First-principles data

optB88-vdW run on Nb2TiCN2 (Pm) finished: density of states within about 0.4 eV of the Fermi energy = 0.460 states/eV per atom
DFT (LDA) run on BaSr2Ge3O9 (P4/mmm), biaxial ε∥ = +4.5%, (110) plane finished: density of states within about 0.4 eV of the Fermi energy = 0.222 states/eV per atom
DFT-r2SCAN run on LiMg7 (P-6m2), substitutional Zr impurity at the Li site, 16.7% Zr substitution (remark: doubtful: differences from other cells or methods may come from unequal k-meshes, smearings or other settings) finished: density of states within about 0.4 eV of the Fermi energy = 0.421 states/eV per atom
DFT-PBEsol run on Au4BiPb (F-43m) finished: density of states within about 0.4 eV of the Fermi energy = 0.321 states/eV per atom, arithmetic mean of the Voigt and Reuss shear moduli = 23.28 GPa, modulus of elasticity (Hill average) = 65.41 GPa, ω_max(Γ) of the simulation cell = 186.5 cm-1, ΔH_mix relative to Au2Pb (Fd-3m) and Au2Bi (Fd-3m) = -3.848 meV per atom, ν_VRH = 0.405
DFT-r2SCAN run on NiZnS4 (P21/c) finished: density of states within about 0.4 eV of the Fermi energy = 0.465 states/eV per atom
DFT-PBE run on Y2LuB6 (R-3m) finished: density of states within about 0.4 eV of the Fermi energy = 0.309 states/eV per atom, arithmetic mean of the Voigt and Reuss shear moduli = 159.5 GPa, modulus of elasticity (Hill average) = 364.0 GPa, ΔH_mix relative to YB2 (P6/mmm) and LuB2 (P6/mmm) = 6.210 meV per atom, ν_VRH = 0.141, speed of sound (longitudinal, polycrystalline) = 7.638 km s⁻¹
AM05 run on bcc V finished: density of states within about 0.4 eV of the Fermi energy = 1.569 states/eV per atom
DFT-PBE run on Mo3Au (Fm-3m) finished: density of states within about 0.4 eV of the Fermi energy = 1.194 states/eV per atom
DFT-r2SCAN run on ZrInN2 (P4/nmm), 2 + 2 superlattice finished: density of states within about 0.4 eV of the Fermi energy = 0.171 states/eV per atom
r2SCAN+rVV10 run on D022 TiAl3 (I4/mmm) finished: density of states within about 0.4 eV of the Fermi energy = 0.410 states/eV per atom
PBE+D3(BJ) run on MoReS3Te (P3m1), substitutional Cl impurity at the S site (site 3 of 3), 16.7% Cl substitution finished: density of states within about 0.4 eV of the Fermi energy = 0.472 states/eV per atom
DFT-PBEsol run on ordered WVSe0.5Te3.5 (P3m1), at the lattice parameters of W2Mo2SeTe7 finished: density of states within about 0.4 eV of the Fermi energy = 0.348 states/eV per atom, spin polarization near the Fermi level = -18.80 %, largest on-site spin moment = 0.803 Bohr magnetons